Compound  Space group  System  Theory  Remark  Result
VPd  No. 123  -  PBEsol  -  frequency of the lowest Γ-point optical mode (negative values denote imaginary frequencies) 169.6 cm^-1
SnPtS2Te2  P2/m  -1.2% uniaxial strain along [100]  rVV10  doubtful: it relaxed to a cell whose proportions differ from the given one's by over 8%  DOS within ~0.2 eV of E_F 0.255 states/eV per atom; strain energy 0.263 meV/atom; σ (uniaxial, tension positive) -0.267 GPa